Simulation summary

At the DFT-LDA level, RbTaSI4 (space group C2) shows a cell volume of 475.3 Å³ and a number of formula units Z of 2. At the r2SCAN meta-GGA level, GdYCo4B4 (space group P4/mmm, no. 123) shows a unit cell volume of 118.8 Å³ and a number of atoms in the cell of 10. At the WC level, BaMgLaBiO5 (space group Imm2) shows a unit cell volume of 271.9 Å³ and a number of atoms in the cell of 18. At the r2SCAN meta-GGA level, Sc4InGa3N8 (space group P2/m, no. 10) shows a cell volume of 176.3 Å³ and a number of formula units Z of 1. At the r2SCAN meta-GGA level, ytterbium(II) bromide (space group Pnnm, no. 58) (remark: doubtful: two programs disagree under PBEsol) shows a cell volume (6 atoms) of 189.5 Å³ and a volume per atom of 31.59 Å³. At the r2SCAN meta-GGA level, TiOsP (space group P-62m, no. 189) shows a cell volume V of 124.9 Å³, a number of atoms in the cell of 9 and a volume per atom of 13.88 Å³. According to r2SCAN meta-GGA, B2 PdZn (space group Pm-3m) has a unit cell volume of 27.84 Å³ and a number of formula units Z of 1. At the r2SCAN meta-GGA level, ScNb3S5 (space group P1, no. 1) shows a unit-cell volume (9 atoms) of 164.2 Å³. According to DFT (PBE), Ba3LaBi2 (space group Cmcm, no. 63) has a conventional cell volume (24 atoms) of 1031 Å³. At the r²SCAN+rVV10 level, Na2TlSnBr6 (space group R3, no. 146) shows a volume of the unit cell (hexagonal axes, Z = 3) of 965.4 Å³. At the r2SCAN meta-GGA level, Co3NiSi8 (space group Pm-3m) shows a volume of the conventional unit cell of 150.8 Å³ and a number of formula units Z of 1. According to DFT (PBEsol), RaSrSTe (space group Cm, no. 8) has a volume of the conventional unit cell of 1137 Å³, a number of atoms in the cell of 32 and a volume per atom of 35.53 Å³. At the r²SCAN+D4 level, VBrOF6 (space group P-1, no. 2) shows a unit cell volume (Z = 2) of 268.6 Å³. At the r2SCAN meta-GGA level, Ba3IrO5 (space group Immm, no. 71) shows a cell volume V of 300.1 Å³ and a number of formula units Z of 2. At the r2SCAN meta-GGA level, YGa3Al2N6 (space group P3m1, no. 156) shows a unit cell volume (12 atoms) of 144.6 Å³ and a volume per atom of 12.05 Å³. At the SevenNet-l3i5 (machine-learned potential) level, RuIrNiAl (space group R3m, no. 160) shows a volume of the conventional unit cell (hexagonal axes, 24 atoms) of 322.2 Å³. At the r2SCAN meta-GGA level, K4NaNp3O12 (space group Im-3m) shows a unit cell volume of 626.8 Å³, a number of atoms in the cell of 40 and a volume per atom of 15.67 Å³. At the DFT (PBEsol) level, Cu2CdSiTe3S (space group Pc, no. 7) shows a conventional cell volume (Z = 2) of 400.0 Å³ and a volume per atom of 25.00 Å³. At the PBE+D3 level, In2Ga3P5 (space group C2) shows a conventional cell volume of 458.2 Å³ and a number of atoms in the cell of 20. According to Stillinger-Weber (force field), HgCd4S3Se2 (space group R3m) has a volume of the unit cell (hexagonal axes) of 780.7 Å³, a number of formula units Z of 3 and a volume per atom of 26.02 Å³. At the r2SCAN meta-GGA level, magnesium aluminate (space group Cm, no. 8) shows a cell volume (Z = 16) of 1056 Å³ and a volume per atom of 9.430 Å³. At the PET-MAD-S 1.6 (machine-learned potential) level, Mo2Ru (space group I4/mmm, no. 139) shows a volume of the conventional unit cell (6 atoms) of 90.75 Å³. At the r2SCAN meta-GGA level, In3AlNAs3 (space group Cm, no. 8) shows a unit cell volume (Z = 2) of 367.2 Å³. At the WC level, γ-silicon nitride shows a unit cell volume (Z = 8) of 469.3 Å³ and a volume per atom of 8.380 Å³. According to SCAN, MgLaAl2 (space group P4/mmm, no. 123) has a conventional cell volume (4 atoms) of 93.95 Å³. According to r2SCAN meta-GGA, CaGdPd4In2 (space group P-6m2, no. 187) has a conventional cell volume of 164.7 Å³ and a number of formula units Z of 1. At the DFT (PBEsol) level, TaW2 (space group I4/mmm, no. 139) shows a unit-cell volume (Z = 2) of 97.52 Å³ and a volume per atom of 16.25 Å³. According to SCAN+rVV10, SnAs4Se7 (space group P-3m1) has a conventional cell volume (Z = 1) of 282.0 Å³ and a volume per atom of 23.50 Å³. At the optPBE-vdW level, Ir3Si4 (space group R-3m, no. 166) shows a cell volume V (hexagonal axes) of 331.4 Å³ and a number of atoms in the cell of 21. At the optB88-vdW level, Ge3Si2 (space group I4_1/amd, no. 141) shows a conventional cell volume of 451.2 Å³ and a number of formula units Z of 4. According to DFT (PBEsol), MoB3 (space group R-3m) has a cell volume (hexagonal axes) of 216.8 Å³ and a number of atoms in the cell of 24. According to r2SCAN meta-GGA, Co2NiGa3 (space group P-3m1) (remark: doubtful) has a unit cell volume of 142.0 Å³ and a number of formula units Z of 2.